First-principles data

AgCs2I [P4/mmm, tetragonal] | DFT (LDA) | calculated band gap Eg: 0.79 eV
Sn2K2O3 [I213, cubic] | evGW0 | calculated band gap Eg: 2.75 eV
Mo2WSTe3Se2 [Cm, monoclinic] | r2SCAN+rVV10 | calculated band gap Eg: 1.01 eV
SnO2 [Pbca, orthorhombic] | rev-vdW-DF2 | calculated band gap Eg: 0.95 eV; vs experimental value: SnO2 (rutile, P42/mnm): band gap 3.62 eV (298 K)
Hf2CoNi6 [C2/m], (001) surface, 11.9 Å film | r2SCAN+rVV10 | calculated band gap Eg: 0.00 eV
Zn2SrAs2 [P-3m1, trigonal] | WC | calculated band gap Eg: 0.24 eV
NiPt2Mn3Fe2 [Pmm2, orthorhombic], (001) in-plane biaxial strain of +3%, no out-of-plane cell relaxation | DFT-r2SCAN | calculated band gap Eg: 0.00 eV
Te [Pm-3m, cubic], (110) surface plane, 8.9 Å thick | MS2 | calculated band gap Eg: 0.00 eV; vs experimental value: bulk Te (trigonal): band gap 0.33 eV (300 K, direct)
BaSiH6 [R-3m, rhombohedral] | DFT-r2SCAN | calculated band gap Eg: 2.51 eV
Al2Zn2Ti2Hf [C2/m, monoclinic] | DFT-HSE06 | calculated band gap Eg: 0.00 eV
CuFe2Se4 [Fd-3m] | DFT-HSE06 | calculated band gap Eg: 0.00 eV
BaO [P63/mmc, hexagonal] | M06-SX | calculated band gap Eg: 3.25 eV; vs experimental value: BaO (rocksalt, Fm-3m): band gap 4.0 eV
Ga2BPAs2 [Imm2], +3% biaxial strain in the (001) plane, other dimensions held | GW (G₀W₀@r2SCAN) | calculated band gap Eg: 0.99 eV
GeS2 [Fd-3m, cubic] | DFT-HSE06 | calculated band gap Eg: 1.06 eV; vs experimental value: GeS2 (amorphous): optical gap 3.2 eV (298 K, approximate)
Nb13TlO33 [Pmmm, orthorhombic] | DFT-r2SCAN | calculated band gap Eg: 1.75 eV
double perovskite Ba2MgWO6 [Fm-3m] | DD-RSH-CAM | calculated band gap Eg: 5.32 eV
ZnCuP [P3m1, trigonal] | DFT-r2SCAN | calculated band gap Eg: 0.00 eV
cubic BiAgCs2Cl6, structure from r2SCAN with the rVV10 vdW correction | LAK | calculated band gap Eg: 2.50 eV; vs experimental value: band gap 2.8 eV (indirect)
Hf2Pr2O5S2 [I4/mmm, tetragonal] | DFT-r2SCAN (remark: 4f levels left out) | calculated band gap Eg: 2.78 eV
PaIn2MnO6 [R3, rhombohedral] | DFT-HSE06 | calculated band gap Eg: 0.07 eV
UGa2Br8 [C2/m, monoclinic] | DFT-HSE06 | calculated band gap Eg: 2.51 eV
HgMg4SeTe4 [Imm2, orthorhombic] | B3PW91 | calculated band gap Eg: 2.49 eV
InHgLi2F8 [I-4m2, tetragonal] | DFT-HSE06 | calculated band gap Eg: 1.98 eV
CoRu6Mo [Cmm2, orthorhombic] | DFT-PBEsol | calculated band gap Eg: 0.00 eV